With rVV10, we obtain for 1T-WS2 in P-3m1 a unit cell volume of 55.67 Å³ and a number of atoms in the cell of 3.

Calculations on monoclinic PdPt2Fe3 in #10 with EAM (force field) yield a unit cell volume of 77.62 Å³ and a number of atoms in the cell of 6.

With r²SCAN, we obtain for tetragonal Ni2LaB2C in #139 a conventional cell volume of 139.6 Å³ and a number of atoms in the cell of 12.

Calculations on orthorhombic ZnTm2BaO5 in #62 with r2SCANh yield a cell volume V (36 atoms) of 475.6 Å³.

With HSE, we obtain for triclinic In7Zn8BP8S8 in #1 a conventional cell volume of 700.5 Å³ and a number of atoms in the cell of 32.

With SCAN, we obtain for orthorhombic Zn2Cd2S3Se in #25 a cell volume V of 183.6 Å³ and a number of atoms in the cell of 8.

With rev-vdW-DF2, we obtain for rhombohedral TiSeHBr in #160 a unit-cell volume (hexagonal axes, Z = 3) of 200.8 Å³.

Calculations on monoclinic NiCo6Cu in #6 with GGA-PBEsol yield a cell volume of 83.88 Å³ and a number of formula units Z of 1.

With r²SCAN, we obtain for TlRh2O4 in Fd-3m a unit-cell volume of 734.2 Å³ and a number of atoms in the cell of 56.

Calculations on orthorhombic NbAg3Te2Se2 in #35 with r2SCAN+rVV10 yield a unit cell volume of 482.9 Å³, a number of formula units Z of 2 and a volume per atom of 30.18 Å³.

Calculations on Zn2Ni3SbO8 in C2/m with HSE yield a conventional cell volume (Z = 2) of 299.9 Å³.

With GGA-PBEsol, we obtain for monoclinic Hg3SbI3 in #6 a unit cell volume (7 atoms) of 262.6 Å³.

Calculations on orthorhombic Pd2TiMg in #71 with PET-MAD-S 1.6 (machine-learned potential) yield a unit-cell volume (8 atoms) of 125.5 Å³ and a volume per atom of 15.69 Å³.

With GGA-PBEsol, we obtain for orthorhombic PdPtSi2 in #26 a volume of the conventional unit cell (Z = 2) of 117.8 Å³ and a volume per atom of 14.72 Å³.

With r²SCAN, we obtain for orthorhombic In2Ag3Rb in #63 a cell volume V (Z = 4) of 634.8 Å³.

Calculations on MoO3-II in #11 with LDA yield a volume of the unit cell of 95.01 Å³ and a number of formula units Z of 2.

Calculations on SnGe3 in R3m with GGA-PBE yield a unit cell volume (hexagonal axes, 12 atoms) of 324.1 Å³ and a volume per atom of 27.01 Å³.

With Stillinger-Weber (force field), we obtain for orthorhombic ZnCdS2 in #46 a volume of the conventional unit cell of 709.6 Å³, a number of formula units Z of 8 and a volume per atom of 22.17 Å³.

With vdW-DF-cx, we obtain for trigonal Sn2CdAu in #164 a volume of the unit cell of 100.9 Å³ and a number of formula units Z of 1.

Calculations on orthorhombic Li2SeO4 in #63 with GGA-PBEsol yield a conventional cell volume (28 atoms) of 304.0 Å³ and a volume per atom of 10.86 Å³.

Calculations on TlSc4Te7 in P-3m1 with r²SCAN yield a unit cell volume (Z = 1) of 377.2 Å³.

Calculations on cubic CuCr3C in #221 with GGA-PBE yield a volume of the unit cell of 55.56 Å³ and a number of formula units Z of 1.

With MEAM (force field), we obtain for hexagonal CuNi in #187 a cell volume V of 113.6 Å³, a number of formula units Z of 5 and a volume per atom of 11.36 Å³.

Calculations on hexagonal NbNaSe2 in #194 with r2SCAN+rVV10 yield a volume of the conventional unit cell (Z = 2) of 161.2 Å³.